{"formula": "monoclinic Ni8Ga2Sb", "sg": "C2/m", "xc": "DFT (r2SCAN)", "density of states at the Fermi energy including spin-orbit interaction [per eV per atom]": 0.81}
{"formula": "MgAu4Al3", "sg": "I4/mmm", "xc": "DFT (r2SCAN)", "density of states at the Fermi energy including spin-orbit interaction [per eV per atom]": 0.26}
{"formula": "trigonal Ac3Ni2ScO9", "sg": "P-3m1", "xc": "r²SCAN+U", "density of states at the Fermi energy including spin-orbit interaction [per eV per atom]": 0.05}
{"formula": "cubic HfVRu2", "sg": "Fm-3m", "xc": "DFT (r2SCAN)", "density of states at the Fermi energy including spin-orbit interaction [per eV per atom]": 0.46, "binding energy per atom relative to free atoms (SOC included) [eV per atom]": 6.22}